Simulation summary

Formula & Symmetry & System & Method & Remark & Result \\
\hline
Al₂Ga₂As₂O₉ & Pbam, No. 55 & As vacancy defect & r2SCAN with HSE06 band edges & further charges may be stable & ZPL (e⁻ capture at q = -2) 2.60 eV; lattice relaxation energy for electron capture by the -2 charge state 1.41 eV; average phonon energy ⟨ħω⟩ for electron trapping at a defect of charge -2 64 meV; lower limit of the Huang-Rhys parameter for electron capture at q = -2 22.1; classical activation energy for non-radiative electron capture by a centre of charge -2 0.25 eV; emission maximum assuming radiative electron capture by a center of charge -2 1.19 eV \\
ZnAg₂SiTe₄ & I4̄, No. 82 & Co-for-Zn substitution & r2SCAN+rVV10 with HSE06 band edges & - & ZPL (h⁺ capture at q = -1) 1.05 eV; relaxation energy for hole capture in charge state -1 0.13 eV; average vibrational quantum for hole capture by a center of charge -1 18 meV; lower-bound estimate of the Huang–Rhys parameter S for hole trapping in charge state -1 7.0; classical NMP hole-capture barrier (initial charge state -1) 1.69 eV; emission peak energy for radiative hole capture in charge state -1 0.93 eV \\
ZnAl2Se4 & I-4 & interstitial Se & r2SCAN with HSE06 band edges & - & ZPL (e⁻ capture at q = +1) 2.40 eV; lattice relaxation energy for electron capture by the +1 charge state 0.75 eV; average phonon energy ⟨ħω⟩ for electron trapping at a defect of charge +1 22 meV; lower limit of the Huang-Rhys parameter for electron capture at q = +1 34.4; classical activation energy for non-radiative electron capture by a centre of charge +1 0.91 eV; emission maximum assuming radiative electron capture by a center of charge +1 1.65 eV \\
AgInTe2 & I-42d & interstitial Te & r2SCAN+rVV10 with HSE06 band edges & - & ZPL (e⁻ capture at q = +1) 0.80 eV; lattice relaxation energy for electron capture by the +1 charge state 0.20 eV; average phonon energy ⟨ħω⟩ for electron trapping at a defect of charge +1 12 meV; lower limit of the Huang-Rhys parameter for electron capture at q = +1 16.0; classical activation energy for non-radiative electron capture by a centre of charge +1 0.45 eV; emission maximum assuming radiative electron capture by a center of charge +1 0.60 eV \\
HfV2O7 & Pa-3 & Al on Hf's site & r2SCAN with HSE06 band edges & further charges may be stable & ZPL (e⁻ capture at q = 0) 3.03 eV; lattice relaxation energy for electron capture by the 0 charge state 0.81 eV; average phonon energy ⟨ħω⟩ for electron trapping at a defect of charge 0 85 meV; lower limit of the Huang-Rhys parameter for electron capture at q = 0 9.5; classical activation energy for non-radiative electron capture by a centre of charge 0 1.53 eV; emission maximum assuming radiative electron capture by a center of charge 0 2.22 eV \\
Bi3In5S12 & C2/m & Bi vacancy, site 4i at 0.45 0 0.29 & r2SCAN with HSE06 band edges & further charges may be stable & ZPL (h⁺ capture at q = 0) 1.24 eV \\
Ba₃AlB₃O₉ & R3̄, No. 148 & O vacancy defect, site 18f at 0.04 0.14 0.38 & r2SCAN with HSE06 band edges & - & ZPL (h⁺ capture at q = 0) 3.56 eV; relaxation energy for hole capture in charge state 0 1.54 eV; average vibrational quantum for hole capture by a center of charge 0 86 meV; classical NMP hole-capture barrier (initial charge state 0) 0.65 eV; emission peak energy for radiative hole capture in charge state 0 2.01 eV; spectral width of the emission at room temperature (h⁺ capture, initial q = 0) 0.89 eV \\
Ba2SrWO6 & R-3 & K on Ba's site & r2SCAN with HSE06 band edges & - & ZPL (e⁻ capture at q = 0) 3.27 eV; lattice relaxation energy for electron capture by the 0 charge state 1.59 eV; average phonon energy ⟨ħω⟩ for electron trapping at a defect of charge 0 50 meV; lower limit of the Huang-Rhys parameter for electron capture at q = 0 31.9; classical activation energy for non-radiative electron capture by a centre of charge 0 0.45 eV; emission maximum assuming radiative electron capture by a center of charge 0 1.68 eV \\
ZnCdSe₂ & R3m, No. 160 & Se-on-Zn antisite & r2SCAN+rVV10 with HSE06 band edges & - & ZPL (e⁻ capture at q = +1) 1.38 eV; lattice relaxation energy for electron capture by the +1 charge state 0.45 eV; average phonon energy ⟨ħω⟩ for electron trapping at a defect of charge +1 19 meV; lower limit of the Huang-Rhys parameter for electron capture at q = +1 23.3; classical activation energy for non-radiative electron capture by a centre of charge +1 0.48 eV; emission maximum assuming radiative electron capture by a center of charge +1 0.93 eV \\
In₂CaS₄ & Cccm, No. 66 & interstitial S & r2SCAN with HSE06 band edges & further charges may be stable & ZPL (e⁻ capture at q = +2) 2.16 eV; lattice relaxation energy for electron capture by the +2 charge state 1.74 eV; average phonon energy ⟨ħω⟩ for electron trapping at a defect of charge +2 23 meV; lower limit of the Huang-Rhys parameter for electron capture at q = +2 76.7; classical activation energy for non-radiative electron capture by a centre of charge +2 0.03 eV \\
SnMg₂SiAs₄ & I4̄, No. 82 & vanadium-for-Sn substitution & r2SCAN+rVV10 with HSE06 band edges & - & ZPL (e⁻ capture at q = 0) 1.05 eV; lattice relaxation energy for electron capture by the 0 charge state 0.17 eV; average phonon energy ⟨ħω⟩ for electron trapping at a defect of charge 0 31 meV; lower limit of the Huang-Rhys parameter for electron capture at q = 0 5.5; classical activation energy for non-radiative electron capture by a centre of charge 0 1.13 eV; emission maximum assuming radiative electron capture by a center of charge 0 0.88 eV \\
Mg2In2Se5 & P-3m1 & Se on In's site & r2SCAN+rVV10 with HSE06 band edges & - & ZPL (e⁻ capture at q = 0) 0.55 eV; lattice relaxation energy for electron capture by the 0 charge state 0.57 eV; average phonon energy ⟨ħω⟩ for electron trapping at a defect of charge 0 21 meV; lower limit of the Huang-Rhys parameter for electron capture at q = 0 27.1; classical activation energy for non-radiative electron capture by a centre of charge 0 0.00 eV \\
α-Si₃N₄ & - & C-for-N substitution, site 2a at 0 0 0.29 & HSE06 & - & ZPL (e⁻ capture at q = 0) 3.57 eV; lattice relaxation energy for electron capture by the 0 charge state 0.94 eV; average phonon energy ⟨ħω⟩ for electron trapping at a defect of charge 0 93 meV; lower limit of the Huang-Rhys parameter for electron capture at q = 0 10.0; classical activation energy for non-radiative electron capture by a centre of charge 0 1.85 eV; emission maximum assuming radiative electron capture by a center of charge 0 2.63 eV \\
Sr2MgTeO6 & C2/m & N on O's site, site 8j at 0.02 0.26 0.28 & r2SCAN with HSE06 band edges & - & ZPL (h⁺ capture at q = -1) 2.37 eV; relaxation energy for hole capture in charge state -1 1.13 eV; average vibrational quantum for hole capture by a center of charge -1 53 meV; lower-bound estimate of the Huang–Rhys parameter S for hole trapping in charge state -1 21.4; classical NMP hole-capture barrier (initial charge state -1) 0.34 eV; emission peak energy for radiative hole capture in charge state -1 1.24 eV \\
21R-SiC & R3m & Ni on Si's site, site 3a at 0 0 0.24 & r2SCAN with HSE06 band edges & - & ZPL (h⁺ capture at q = -1) 1.48 eV; relaxation energy for hole capture in charge state -1 0.25 eV; average vibrational quantum for hole capture by a center of charge -1 88 meV; lower-bound estimate of the Huang–Rhys parameter S for hole trapping in charge state -1 2.8; classical NMP hole-capture barrier (initial charge state -1) 1.53 eV; emission peak energy for radiative hole capture in charge state -1 1.23 eV \\
ScO2 & C2/m & Cl on O's site, site 4i at 0.4 0 0.55 & r2SCAN with HSE06 band edges & - & ZPL (h⁺ capture at q = 0) 2.73 eV; relaxation energy for hole capture in charge state 0 1.62 eV; average vibrational quantum for hole capture by a center of charge 0 42 meV; lower-bound estimate of the Huang–Rhys parameter S for hole trapping in charge state 0 38.3; classical NMP hole-capture barrier (initial charge state 0) 0.19 eV; emission peak energy for radiative hole capture in charge state 0 1.11 eV \\